r2SCAN gives Cu2HgSnTe4 [Aem2] an average volume per atom of 30.3 Å³/atom.